Compound & Symmetry & Functional & Efficiency of one zone of a flat lens at a wavelength of 532 nm [%] \\
\hline
ZrTiNb$_{2}$O$_{6}$N$_{2}$ & P$\bar{1}$, triclinic & Meep, on r2SCAN with the gap of HSE06 & 63 \\